First-principles data

According to GGA-PBEsol, orthorhombic FePtPd₃Ir₃ (Pmm2) has a unit cell volume (Z = 1) of 112.6 Å³ and a volume per atom of 14.07 Å³.

According to r2SCAN+D3, spinel cadmium indium oxide (Fd3̄m) has a unit cell volume of 772.2 Å³ and a number of atoms in the cell of 56.